Computed values

Task: estimate the r2SCAN+rVV10 and r2SCAN result for HgCd<sub>2</sub>Se<sub>3</sub> (space group #9) (remark: signs depend on the cell's orientation).
Answer: piezoelectric stress coefficient e<sub>31</sub> 0.15 C/m², piezoelectric stress coefficient e<sub>32</sub> 0.16 C/m², piezoelectric stress coefficient e<sub>33</sub> -0.31 C/m² and piezoelectric stress coefficient e<sub>35</sub> 0.00 C/m²

Q: What does r2SCAN give for ZnInGaSe<sub>2</sub>S<sub>2</sub> (space group #1) (remark: signs depend on the cell's orientation)?
A: The piezoelectric stress coefficient e<sub>21</sub> is 0.00 C/m², the piezoelectric stress coefficient e<sub>22</sub> is 0.01 C/m², the piezoelectric stress coefficient e<sub>23</sub> is 0.01 C/m², the piezoelectric stress coefficient e<sub>24</sub> is 0.07 C/m², the piezoelectric stress coefficient e<sub>25</sub> is 0.14 C/m² and the piezoelectric stress coefficient e<sub>26</sub> is -0.01 C/m².

Q: What does r2SCAN give for Al4CON2 (space group I-42m) (remark: signs depend on the cell's orientation)?
A: The piezoelectric stress coefficient e<sub>14</sub> is -0.35 C/m² and the piezoelectric stress coefficient e<sub>36</sub> is -0.33 C/m².

Q: What does r2SCAN+rVV10 and r2SCAN give for SbPS (space group P1) (remark: signs depend on the cell's orientation)?
A: The piezoelectric stress coefficient e<sub>11</sub> is -0.47 C/m², the piezoelectric stress coefficient e<sub>12</sub> is 0.06 C/m², the piezoelectric stress coefficient e<sub>13</sub> is -0.03 C/m², the piezoelectric stress coefficient e<sub>14</sub> is 0.01 C/m², the piezoelectric stress coefficient e<sub>15</sub> is 0.08 C/m² and the piezoelectric stress coefficient e<sub>16</sub> is -0.09 C/m².